Simulation summary

Q: What does phonons alone in PBEsol, with the spins held in order, at 300 K give for cubic Fe3Rh (Pm-3n)?
A: The phonon-limited electrical resistivity at room temperature is 22.47 μΩ·cm and the phonon-limited electron MFP at room temperature is 7.8 nm.

Task: estimate the phonons alone in PBEsol, with the spins held in order, at 300 K result for tetragonal Fe3Co9Si3B (I4mm).
Answer: phonon-limited electrical resistivity at room temperature 14.33 μΩ·cm and phonon-limited electron MFP at room temperature 10.0 nm